| Compound | Symmetry | Functional | Unit cell volume (28 atoms) [Å³] | Volume per atom [Å³] |
|---|---|---|---|---|
| Al2Te5 | Cmc2_1, No. 36 | r²SCAN+rVV10 | 921.2 | 32.90 |